formula; symmetry; functional; result
KLaSi(CN2)4; P21212; r2SCAN; ωLO,max 2286 cm^-1
YSi5; R-3m, #166; r2SCAN; mean atomic volume 21 Å3/atom
NbTiMo2; F-43m; LAK; "average DOS within approximately ±0.2 eV of the Fermi level 1.177 states/eV per atom; Fermi velocity averaged over the Fermi surface 4.786 10⁵ m/s"
InRh5Y2Ge2; P4/mbm, #127; r2SCAN; "reflectivity at 450 nm 43 %; reflectivity at 550 nm 53 %; reflectivity at 633 nm 57 %; reflectivity at 650 nm 57 %"
MgCN2; I-42d, #122; PET-OMat-S (machine-learned potential); ΔE relative to P63/mmc 67.22 meV/atom
Cu4Sn3Ge; P-6m2; r²SCAN with the coupling to phonons; electronic specific heat coefficient γ calculated with r2SCAN 8.70 mJ/(mol K²)
SnRhNiY; F-43m, #216; r2SCAN; "real part ε1 of the complex permittivity for 633 nm light 1.5; imaginary permittivity ε″ at 633 nm 16"
P4N4Br8; P42/n; r²SCAN+rVV10; "minimum phosphorus–nitrogen bond distance d_min 1.58 Å; minimum phosphorus–bromine bond distance d_min 2.18 Å"